First-principles data

Tl2SnSb2Se6 (space group P-3) was studied in r2SCAN+rVV10, where its unit cell volume equals 328.5 Å³ and its number of atoms in the cell equals 11. Al4BP5 (space group R3m) was studied in hybrid DFT (HSE06), where its cell volume (hexagonal axes, Z = 3) equals 563.1 Å³. Within DFT (r2SCAN), BaLa₈Ir₅ (space group C2/m, No. 12) is found to have a volume of the unit cell of 951.7 Å³, a number of atoms in the cell of 28 and a volume per atom of 33.99 Å³. Al2NP (space group R3m) was studied in revTPSS, where its volume of the unit cell (hexagonal axes, Z = 3) equals 180.7 Å³. Within vdW-DF2, calcium ferrite-type NaTi₂O₄ is found to have a cell volume of 311.6 Å³ and a number of atoms in the cell of 28. Mg2Cd2Se3S (space group Pmm2) was studied in DFT (PBEsol), where its unit cell volume equals 165.5 Å³ and its number of formula units Z equals 1. CsI2F3 (space group I4/mmm) was studied in r2SCAN+rVV10, where its volume of the conventional unit cell (Z = 2) equals 341.9 Å³. Within DFT (r2SCAN), PaFeAl₂ (space group Cmcm, No. 63) is found to have a cell volume V (Z = 4) of 274.7 Å³.